Calculated properties

Cd<sub>3</sub>ZnS<sub>4</sub> in No. 166 by MACE-MPA-0 (machine-learned potential) -> conventional cell volume (hexagonal axes) 475.2 Å³, number of formula units Z 3, volume per atom 19.80 Å³
YCoGe in No. 129 by PBEsol -> conventional cell volume 104.8 Å³, number of formula units Z 2